Simulation summary

KBi2 in Fd-3m by DFT-PBEsol => volume of the conventional unit cell (24 atoms) 844.1 Å³
Al3Pt4W in P4/mmm by r2SCAN-L => volume of the conventional unit cell (8 atoms) 118.0 Å³
Ni2MgO4 in I41/amd by r2SCAN+U+rVV10 => volume of the conventional unit cell (28 atoms) 276.6 Å³
NiPd2HfGe2 in P-4m2 by DFT-PBEsol => volume of the conventional unit cell (Z = 1) 95.28 Å³